{"compound": "GaTa₂", "space_group": "I4/mmm, tetragonal", "method": "PET-OMat-S (machine-learned potential)", "volume of the unit cell (6 atoms) [Å³]": 104.1}
{"compound": "AsNaSe₂", "space_group": "Pbca, orthorhombic", "method": "vdW-DF3-opt2", "volume of the unit cell (Z = 16) [Å³]": 1644}
{"compound": "MgCuP", "space_group": "P4/nmm", "method": "BEEF-vdW", "volume of the unit cell (Z = 2) [Å³]": 92.18}
{"compound": "CF₂Sc₂", "space_group": "R3̄m, rhombohedral", "method": "rVV10", "volume of the unit cell (hexagonal axes) [Å³]": 199.2, "number of formula units Z": 3}
{"compound": "Ca₂Mn₇P₄", "space_group": "Pmn2₁, orthorhombic", "method": "r2SCAN", "volume of the unit cell [Å³]": 412.9, "number of atoms in the cell": 26}
{"compound": "BiScO3", "space_group": "R3c", "method": "r2SCAN", "volume of the unit cell (hexagonal axes, 30 atoms) [Å³]": 413.7}
{"compound": "Cl₆Fr₂Hf", "space_group": "P3̄1m, trigonal", "method": "HSEsol", "volume of the unit cell [Å³]": 346.1, "number of formula units Z": 1}
{"compound": "AgCuIr₄", "space_group": "Amm2, orthorhombic", "method": "PBEsol", "volume of the unit cell (12 atoms) [Å³]": 168.8, "volume per atom [Å³]": 14.07}
{"compound": "AsGa₅P₂Sb₂", "space_group": "I4̄m2, tetragonal", "method": "PBEsol", "volume of the unit cell [Å³]": 475.5, "number of atoms in the cell": 20, "volume per atom [Å³]": 23.77}
{"compound": "Cr₂O₅Ti", "space_group": "Cmcm, orthorhombic", "method": "r2SCAN+U", "volume of the unit cell (Z = 4) [Å³]": 353.6}
{"compound": "C₁₅H₂₂AlNO", "space_group": "P1̄, triclinic", "method": "r2SCAN+rVV10", "volume of the unit cell [Å³]": 708.0, "number of atoms in the cell": 80}
{"compound": "molybdenum", "space_group": "Im3̄m, cubic", "method": "PBE", "volume of the unit cell (2 atoms) [Å³]": 31.60, "volume per atom [Å³]": 15.80}
{"compound": "CaNiN", "space_group": "P42/mmc", "method": "optB86b-vdW", "volume of the unit cell (6 atoms) [Å³]": 87.59}
{"compound": "Co₄Ni", "space_group": "I4/mmm, tetragonal", "method": "PBEsol", "volume of the unit cell (Z = 2) [Å³]": 103.8, "volume per atom [Å³]": 10.38}
{"compound": "Al₃AsP₆Sb₄", "space_group": "R3m, rhombohedral", "method": "PBEsol", "volume of the unit cell (hexagonal axes, Z = 3) [Å³]": 1131}
{"compound": "YFe2SiP", "space_group": "I4mm", "method": "r2SCAN", "volume of the unit cell [Å³]": 147.9, "number of formula units Z": 2}
{"compound": "Ba₂O₈Re₂Sr", "space_group": "R3̄m, rhombohedral", "method": "PET-OMat-S (machine-learned potential)", "remark": "not the ground state", "volume of the unit cell (hexagonal axes) [Å³]": 678.3, "number of formula units Z": 3}
{"compound": "SrRh3Zn2", "space_group": "P6/mmm", "method": "r2SCAN", "volume of the unit cell [Å³]": 104.3, "number of atoms in the cell": 6, "volume per atom [Å³]": 17.38}
{"compound": "Ti2PdSi2", "space_group": "P4/mbm", "method": "PBEsol", "volume of the unit cell [Å³]": 144.8, "number of atoms in the cell": 10}
{"compound": "AlAu", "space_group": "P4/nmm, tetragonal", "method": "HSE06", "volume of the unit cell (Z = 2) [Å³]": 66.57}
{"compound": "CsCl-type PdLi", "space_group": "Pm-3m", "method": "SevenNet-0 (machine-learned potential)", "volume of the unit cell [Å³]": 27.02, "number of formula units Z": 1}
{"compound": "AsMn₃Se₂", "space_group": "R3m, rhombohedral", "method": "r2SCAN", "volume of the unit cell (hexagonal axes) [Å³]": 346.5, "number of atoms in the cell": 18}
{"compound": "sodium lutetium sulfide", "space_group": "R3̄m, rhombohedral", "method": "rev-vdW-DF2", "volume of the unit cell (hexagonal axes, 12 atoms) [Å³]": 257.4}
{"compound": "Hf₂Se₈SnTi", "space_group": "C2/m, monoclinic", "method": "rVV10", "volume of the unit cell [Å³]": 611.4, "number of atoms in the cell": 24}